We ran HSE on substitutional manganese on the indium site in rhombohedral CdInPS (space group R3m, #160) and found that its transition level above valence band (0/-1) is 0.45 eV and its transition level below conduction band (0/-1) is 1.13 eV.

We ran r2SCAN with HSE06 band edges on substitutional nickel on the tin site in tetragonal rutile stannic oxide and found that its transition level above valence band (0/-1) is 1.99 eV, its transition level below conduction band (0/-1) is 0.85 eV and its transition level above valence band (-1/-2) is 2.55 eV.

When substitutional manganese on the hafnium site in triclinic ordered Hf0.75Zr0.25O2 (space group P-1, #2) (crystallographic site 2i, (x, y, z) = (0.22, 0.21, 0.98)) is calculated with HSE, the transition level above valence band (+1/0) is 0.48 eV, the transition level below conduction band (+1/0) is 5.03 eV, the transition level above valence band (0/-1) is 1.74 eV, the transition level below conduction band (0/-1) is 3.77 eV, the transition level above valence band (-1/-2) is 2.66 eV and the transition level below conduction band (-1/-2) is 2.85 eV.

We ran HSE on substitutional aluminum on the tin site in orthorhombic SrSnS3 (space group Pnma, #62) and found that its transition level above valence band (+1/-1) is 0.41 eV and its transition level below conduction band (+1/-1) is 1.20 eV.